Computed values

CsTlPuO<sub>4</sub> (Imma, No. 74) / HSE06 / computed direct gap E<sub>g</sub>^dir 2.46 eV